crystal & space group & functional & result & lab value \\
\hline
CaB$_2$S$_4$ & R$\bar{3}$, no. 148 & r2SCAN & B$_0$ 31 GPa & - \\
chalcopyrite CuAlS2 & I-42d & an optimally tuned hybrid with spin-orbit coupling & calculated band gap 3.54 eV & band gap 3.5 eV (chalcopyrite, 298 K) \\